First-principles data

Formula & Symmetry & Theory & Cell volume V [Å³] & Number of formula units Z \\
\hline
Sr2Ta8O11 & I4/mmm & r2SCAN & 554.0 & 2 \\